Computed values

Q: What does r2SCAN give for In6Mg5Sc [Immm]?
A: The cell volume per atom is 22 Å³/atom.

Q: What does r2SCAN give for Sr3Rb2I8 [R-3m]?
A: The cell volume per atom is 53 Å³/atom.